DFT results

| Crystal | Symmetry | Functional | Remark | ΔE_hull [meV/atom] | ρ [g/cm3] | net magnetic moment excluding 4f moments [μB per formula unit] |
|---|---|---|---|---|---|---|
| USmBa₂O₆ | I4/m | r2SCAN+U | 4f levels left out | 0.0 | 7.42 | 0.00 |